1. InGaAs2(110) contacted by Ti2Pd3: DFT-r2SCAN interface energy per unit area 0.54 J/m2
2. Si(110) contacted by Ag: DFT-r2SCAN interface energy per unit area 0.92 J/m2
3. 6H-SiC(0001) contacted by YRh2: DFT-r2SCAN interface energy per unit area 0.67 J/m2
4. Ge(110) contacted by Y: DFT-r2SCAN interface energy per unit area -2.59 J/m2
5. ZnO(000-1) contacted by Ti2AlN: DFT-r2SCAN interface energy per unit area -4.81 J/m2
6. InGaAs2(110) contacted by Lu: DFT-r2SCAN interface energy per unit area -3.70 J/m2
7. AlGaN2(000-1) contacted by MoAl5: DFT-r2SCAN interface energy per unit area -2.10 J/m2
8. ScRu on GaN(000-1): DFT-r2SCAN interface energy per unit area 0.76 J/m2
9. Si(111) contacted by C49-TiSi2: DFT-r2SCAN interface energy per unit area 1.38 J/m2
10. N-terminated diamond(111) contacted by V2B3: DFT-r2SCAN interface energy per unit area 4.17 J/m2
11. Ge(111) contacted by V3Ir: DFT-r2SCAN interface energy per unit area 1.00 J/m2
12. InAlAs2(001) contacted by Ni3B: DFT-r2SCAN interface energy per unit area 1.26 J/m2
13. CdTe(110) contacted by Ca3Au: DFT-r2SCAN interface energy per unit area -2.27 J/m2
14. Si(100) contacted by SrSi, with Al segregation: DFT-r2SCAN interface energy per unit area 0.46 J/m2
15. RhIn on SiGe(001): DFT-r2SCAN interface energy per unit area 0.12 J/m2
16. β-Ga2O3(001) contacted by PtTe: DFT-r2SCAN interface energy per unit area 1.61 J/m2